We ran r2SCAN meta-GGA on Ga3Ge2 in R-3m and found that its unit-cell volume (hexagonal axes) is 2568 Å³, its number of atoms in the cell is 120 and its volume per atom is 21.40 Å³.

When Zn4Cd2S2TeSe3 in Cm is calculated with vdW-DF-C09, the volume of the conventional unit cell (Z = 2) is 590.8 Å³ and the volume per atom is 24.62 Å³.

When Au3V in P4/mmm is calculated with DFT (PBEsol) (remark: not the ground state; doubtful), the volume of the conventional unit cell (Z = 1) is 63.88 Å³ and the volume per atom is 15.97 Å³.

We ran r2SCAN meta-GGA on Mo3Au2N2 in P-3m1 and found that its volume of the conventional unit cell (Z = 1) is 90.37 Å³.

We ran HSEsol on pyrite CoS2 and found that its unit-cell volume (Z = 4) is 168.4 Å³ and its volume per atom is 14.03 Å³.

When Nb7Ta4 in P-1 is calculated with PET-MAD-S 1.6 (machine-learned potential), the conventional cell volume is 200.6 Å³, the number of atoms in the cell is 11 and the volume per atom is 18.24 Å³.

When Ca2Ag3In2 in C2/m is calculated with DFT (PBEsol), the volume of the unit cell is 324.6 Å³ and the number of atoms in the cell is 14.

We ran r2SCAN meta-GGA on Au2Ag2Mg in C2/m and found that its volume of the conventional unit cell is 173.6 Å³, its number of atoms in the cell is 10 and its volume per atom is 17.36 Å³.

When ordered Cd0.25Hg0.75Te in Amm2 is calculated with SCAN+rVV10, the volume of the unit cell is 574.8 Å³ and the number of atoms in the cell is 16.

When ReAg2I6 in I4/mmm is calculated with r²SCAN+rVV10, the unit cell volume is 722.3 Å³ and the number of atoms in the cell is 18.

We ran r²SCAN+rVV10 on PdSe6Br2 in P-1 and found that its unit cell volume (Z = 1) is 240.9 Å³.

When GdSBr in P4/nmm is calculated with MACE-MPA-0 (machine-learned potential), the unit cell volume (6 atoms) is 145.4 Å³.

We ran r2SCAN meta-GGA on FeGe4P4 in P1 and found that its volume of the conventional unit cell (Z = 1) is 156.0 Å³.

When Sn2PbCaTe4 in P2/m is calculated with PET-OMAD-S (machine-learned potential), the volume of the unit cell is 256.4 Å³ and the number of atoms in the cell is 8.

We ran AM05 on PbRbIBr2 in Cmc21 and found that its unit cell volume is 790.8 Å³ and its number of formula units Z is 4.

We ran r²SCANh on CdBaS2 in Pnma and found that its cell volume V (Z = 4) is 436.6 Å³.